* CaLaNiNbO6 (P-1): a learned potential, harmonic, on a structure that the potential relaxed and DFT didn't MLIP ratio of the top to the bottom of the first phonon gap (1 if gapless) 1.03, zero-point energy from a machine-learned potential 61.7 meV atom⁻¹, vibrational entropy at 298 K from a machine-learning potential 205 J/(mol K)
* barium yttrium phosphide Ba₃Y₂P₄ (#11): PET-MAD, harmonic, on a structure that the potential relaxed and DFT didn't MLIP ratio of the top to the bottom of the first phonon gap (1 if gapless) 1.07, zero-point energy from a machine-learned potential 27.9 meV atom⁻¹, vibrational entropy at 298 K from a machine-learning potential 335.7 J/(mol K)
* NaGdTi2O6 (Pmn21): a learned potential, harmonic, on a structure that the potential relaxed and DFT didn't MLIP ratio of the top to the bottom of the first phonon gap (1 if gapless) 1, zero-point energy from a machine-learned potential 65.1 meV atom⁻¹, vibrational entropy at 298 K from a machine-learning potential 192 J/(mol K)
* cobalt palladium arsenide CoPdAs₄ (#10): a learned potential, harmonic, on a structure that the potential relaxed and DFT didn't MLIP ratio of the top to the bottom of the first phonon gap (1 if gapless) 1.05, zero-point energy from a machine-learned potential 36.7 meV atom⁻¹, vibrational entropy at 298 K from a machine-learning potential 175.2 J/(mol K)
* CrTiSbO₆ (#113): a learned potential, harmonic, on a structure that the potential relaxed and DFT didn't MLIP ratio of the top to the bottom of the first phonon gap (1 if gapless) 1.04, zero-point energy from a machine-learned potential 78.3 meV atom⁻¹, vibrational entropy at 298 K from a machine-learning potential 135.0 J/(mol K)
* titanium tungsten carbide Ti₄WC₅ (#166), element: W: a learned potential, harmonic, on a structure that the potential relaxed and DFT didn't MLIP ratio of the top to the bottom of the first phonon gap (1 if gapless) 1.23, zero-point energy from a machine-learned potential 82.1 meV atom⁻¹, vibrational entropy at 298 K from a machine-learning potential 140 J/(mol K), average vibrational frequency of W from a machine-learning potential 136 1/cm, single-axis rms vibrational amplitude of tungsten at 298 K with a machine learning interatomic potential 0.052 angstrom
* sodium silver aluminum fluoride Na₁₁AgAl₄F₂₄ (#146): a learned potential, harmonic, on a structure that the potential relaxed and DFT didn't MLIP ratio of the top to the bottom of the first phonon gap (1 if gapless) 1.04, zero-point energy from a machine-learned potential 53.7 meV atom⁻¹, vibrational entropy at 298 K from a machine-learning potential 952 J/(mol K)
* Sr7Mg5Cd12As16 (C2/m), element: Mg: a learned potential, harmonic, on a structure that the potential relaxed and DFT didn't MLIP ratio of the top to the bottom of the first phonon gap (1 if gapless) 1.07, zero-point energy from a machine-learned potential 25.0 meV atom⁻¹, vibrational entropy at 298 K from a machine-learning potential 1560 J/(mol K), average vibrational frequency of Mg from a machine-learning potential 195 1/cm, single-axis rms vibrational amplitude of magnesium at 298 K with a machine learning interatomic potential 0.159 angstrom